Calculated properties

| compound | symmetry | functional | width of hyperbolic range [eV] | mean interband ε2 from 800 to 2500 nm |
|---|---|---|---|---|
| GaLa6Zn5 | Cmmm, No. 65 | r²SCAN | 0.00 | 32 |
| Rh5TaZr6 | Immm, No. 71 | r²SCAN | 0.00 | 54 |
| CuIn2Rh3 | P4/mmm, No. 123 | r²SCAN | 0.00 | 31 |
| CoNi2B | Cmcm | r²SCAN | 0.00 | 42 |